Pb3CdSe4 (lead cadmium selenide) (No. 38), using the Pb3CdS4 cell parameters; HSE06; calculated minimum vertical band gap: 0.921 eV
Rb3TcH6 (rubidium technetium hydride) (No. 225); HSEsol; calculated minimum vertical band gap: 0.575 eV
BaPtH4 (barium platinum hydride) (No. 71); r²SCAN; calculated minimum vertical band gap: 2.564 eV
MgBe3Se4 (magnesium beryllium selenide) (No. 215), biaxially strained by +3% in the (001) plane, cell otherwise fixed; PBEsol; calculated minimum vertical band gap: 2.546 eV